When the intermetallic ZrIr(010) surface (space group Cmcm, #63) (outermost layer Zr, subsurface Ir) is calculated with r²SCAN, the Zr surface-atom displacement along the outward normal, referenced to the slab center is -0.16 Å. When a (0001)-oriented surface of SrPtAs (strontium platinum arsenide) (space group P6_3/mmc, #194) (outermost layer a half-occupied layer of Sr, subsurface PtAs) is calculated with r²SCAN, the Sr surface-atom displacement along the outward normal, referenced to the slab center is -0.40 Å. We ran r²SCAN on the (001) surface of Co2O(PO4) (space group I41/amd) (ending in half a plane of Co over 2 O) and found that its Co surface-atom displacement along the outward normal, referenced to the slab center is -0.64 Å. We ran r²SCAN on the intermetallic LaY2Cu2Al7(0001) surface (space group R-3m, #166) (outermost layer a half-occupied layer of Al, subsurface Y) and found that its Al surface-atom displacement along the outward normal, referenced to the slab center is -0.09 Å. When the (0001) surface of Dy2O2(CN2) (space group P-3m1) (ending in O over Dy) is calculated with r²SCAN, the O surface-atom displacement along the outward normal, referenced to the slab center is 0.04 Å. We ran r²SCAN on the (001) surface of BaCF (space group C2/m) (ending in F over Ba) and found that its F surface-atom displacement along the outward normal, referenced to the slab center is -0.11 Å. We ran r²SCAN on a (0001)-oriented surface of copper(III) oxide (Cu2O3) (space group R-3c, #167) (outermost layer Cu, subsurface 3 O) and found that its Cu surface-atom displacement along the outward normal, referenced to the slab center is -0.73 Å. When a (111)-oriented surface of CeOs2B2 (cerium osmium boride) (space group Fddd, #70) (outermost layer Ce, subsurface B) is calculated with r²SCAN, the Ce surface-atom displacement along the outward normal, referenced to the slab center is -0.03 Å. When the (001) surface of Sr3Mn2O7 (space group I4/mmm) (ending in O over Sr) is calculated with r2SCAN+U, the O surface-atom displacement along the outward normal, referenced to the slab center is 0.00 Å. We ran r²SCAN on the (100) surface of SrPtIn2 (space group Cmcm) (ending in SrPtIn2 over SrPtIn2) and found that its Sr surface-atom displacement along the outward normal, referenced to the slab center is -0.05 Å, its Pt surface-atom displacement along the outward normal, referenced to the slab center is -0.21 Å and its In surface-atom displacement along the outward normal, referenced to the slab center is 0.04 Å. When a (111)-oriented surface of europium hexaboride (EuB6) (space group Pm-3m, #221) (outermost layer 3 B, subsurface Eu) is calculated with r²SCAN, the B surface-atom displacement along the outward normal, referenced to the slab center is -0.18 Å. We ran r²SCAN on the intermetallic CaSn(001) surface (space group Cmcm, #63) (outermost layer CaSn, subsurface CaSn) and found that its Ca surface-atom displacement along the outward normal, referenced to the slab center is 0.17 Å and its Sn surface-atom displacement along the outward normal, referenced to the slab center is 0.27 Å. When the MnP-type ruthenium arsenide(101) surface (outermost layer As, subsurface As and 2 Ru) is calculated with r²SCAN, the As surface-atom displacement along the outward normal, referenced to the slab center is -0.09 Å. When the Ho(TeO3)Cl(101) surface (space group Pnma, #62) (outermost layer O, subsurface Te and Cl) is calculated with r²SCAN, the O surface-atom displacement along the outward normal, referenced to the slab center is -0.26 Å. When the Sr2Cu(AsO4)2(20-1) surface (space group C2/m, #12) (outermost layer Sr, subsurface O) is calculated with r²SCAN, the Sr surface-atom displacement along the outward normal, referenced to the slab center is -0.46 Å. We ran r²SCAN on a (13-1)-oriented surface of chromium tetraphosphide (CrP4) (space group C2/c, #15) (outermost layer P, subsurface 2 P) and found that its P surface-atom displacement along the outward normal, referenced to the slab center is 0.10 Å. When a (10-11)-oriented surface of HoMo6Se8 (holmium molybdenum selenide) (space group R-3, #148) (outermost layer a half-occupied layer of Ho, subsurface Se) is calculated with r²SCAN, the Ho surface-atom displacement along the outward normal, referenced to the slab center is -1.83 Å. We ran r²SCAN on the intermetallic Pu2Pt2In(110) surface (space group P4/mbm, #127) (outermost layer a half-occupied layer of In, subsurface Pu) and found that its In surface-atom displacement along the outward normal, referenced to the slab center is -0.10 Å. We ran r2SCAN+rVV10 on a (001)-oriented surface of stannous sulfate (SnSO4) (space group Pnma, #62) (outermost layer 2 O, subsurface Sn and S) and found that its O surface-atom displacement along the outward normal, referenced to the slab center is -0.13 Å. When a (130)-oriented surface of AgMgO2 (silver magnesium oxide) (space group Cmmm, #65) (outermost layer a half-occupied layer of AgMg, subsurface O) is calculated with r²SCAN, the Mg surface-atom displacement along the outward normal, referenced to the slab center is -0.67 Å and the Ag surface-atom displacement along the outward normal, referenced to the slab center is -0.35 Å. When a (130)-oriented surface of BaSr2ZnO4 (barium strontium zinc oxide) (space group Cmcm, #63) (outermost layer a half-occupied layer of Zn, subsurface Ba) is calculated with r²SCAN, the Zn surface-atom displacement along the outward normal, referenced to the slab center is -0.34 Å. When a (11-20)-oriented surface of Bi3(TeO6)(BO3) (space group P6_3, #173) (outermost layer Bi, subsurface Bi and 2 O) is calculated with r²SCAN, the Bi surface-atom displacement along the outward normal, referenced to the slab center is -0.23 Å. When the (110) surface of Mn3AuN (space group Pm-3m) (ending in half a plane of Mn over MnAuN) is calculated with r²SCAN, the Mn surface-atom displacement along the outward normal, referenced to the slab center is -0.07 Å. When the (0001) surface of Ti8CN4 (space group R-3m) (ending in half a plane of C over 4 Ti) is calculated with r²SCAN, the C surface-atom displacement along the outward normal, referenced to the slab center is -0.11 Å.